First-principles data

KPrTe$_{4}$ (P4/nbm) by r²SCAN+rVV10 => rms displacement of K along c at 298 K 0.135 Å, rms thermal displacement of K atoms normal to the c axis at 298 K 0.165 Å, rms displacement of Pr along c at 298 K 0.128 Å, rms thermal displacement of Pr atoms normal to the c axis at 298 K 0.102 Å, rms displacement of Te along c at 298 K 0.136 Å, rms thermal displacement of Te atoms normal to the c axis at 298 K 0.114 Å
Bi$_{2}$Te$_{3}$ (0001) (R$\bar{3}$m)/YNbO$_{4}$ (010) (C2/c) interface by r²SCAN+rVV10 with HSE06 band edges => VBM of the film relative to the substrate 2.95 eV, CBM of the film relative to the substrate -1.97 eV
InTiSe$_{2}$ (P$\bar{6}$m2) by DFT (r2SCAN) => volume per atom 22.6 Å³ per atom
monoclinic Zn2BeSTeSe (No. 5) by DFT (r2SCAN) => volume per atom 21.5 Å³ per atom
CoGaTaS5 (Pnma) by r²SCAN+rVV10 => maximum local magnetic moment 1.97 Bohr magnetons, J$_{s}$ 0.00 T, unsigned degree of spin polarisation at E$_{F}$ 0.00 %, min(E$_{non}$-FM) − E$_{FM}$ -106 meV per magnetic atom
La6MoO12 (R-3), at 600 K by DFT (r2SCAN) => 3rd-order/2nd-order force ratio in percent for thermal displacements with classical statistics 21, percentage share of four-phonon interactions in the scattering of heat-conducting phonons 10, percent of lattice heat conduction due to interband phonon tunneling 34
Cr$_{2}$O(PO$_{4}$) (C2/c) by r²SCAN+U => Néel point 142 K, T$_{MFA}$ 399 K, paramagnetic Curie temperature θ$_{p}$ -378 K, spin wave (SW) bandwidth W$_{SW}$ 61 meV, maximum magnon velocity v$_{max}$ 16 km s⁻¹, lowest magnon propagation speed 6.7 km s⁻¹
La2Y3N4 (C2/m) by DFT (r2SCAN) (remark: metallic, and in good metals electrons carry most of the heat) => B/G ratio 1.43, longitudinal sound velocity 5.56 km s⁻¹, transverse speed of sound 3.35 km s⁻¹, average acoustic velocity 3.70 km s⁻¹, Debye temperature 421 K, amorphous limit of the lattice thermal conductivity 0.99 W/m·K